Compound	Space group	Functional	Bulk modulus B [GPa]	measured
NOZr$_{3}$	C2/m	DFT-r2SCAN	187	-
CaIr$_{2}$Ti$_{2}$	I4/mmm	DFT-r2SCAN	137	-
Sr2RuGa	R3m	r2SCAN+rVV10	30	-
rock-salt RbF	Fm-3m	DFT-r2SCAN	30	bulk modulus 26.3 GPa (rocksalt, 298 K, isothermal, from compiled compressibilities)